Computed values

At the r2SCAN, of the electrons alone, at long wavelengths level, SrSi(BO3)2 (space group R-3) shows a birefringence of 0.082 and a refractive index of 1.708.
According to HSE06, on the structure from r2SCAN+U, of the electrons alone, at long wavelengths, Co₃Al₂Si₃O₁₂ garnet has a birefringence of 0.000 and a refractive index of 1.841.
At the r2SCANh, of the electrons alone, at long wavelengths level, BaIn₂O₄ (space group No. 173) shows a birefringence of 0.066 and a refractive index of 1.864.
According to r2SCAN, of the electrons alone, at long wavelengths, Li2HgSiO4 (space group I-42m) has a birefringence of 0.169 and a refractive index of 1.918.
According to r2SCAN, of the electrons alone, at long wavelengths, BeGaHfN₃ (space group No. 9) has a birefringence of 0.056 and a refractive index of 2.424.
According to r2SCAN, of the electrons alone, at long wavelengths, CsNa₂Be₆(BO₃)₅ (space group No. 5) has a birefringence of 0.045 and a refractive index of 1.554.
At the PBE0, of the electrons alone, at long wavelengths level, InAsO₃ (space group No. 160) shows a birefringence of 0.044 and a refractive index of 1.831.
According to HSEsol, of the electrons alone, at long wavelengths, HgBeS₂ (space group No. 122) has a birefringence of 0.118 and a refractive index of 2.520.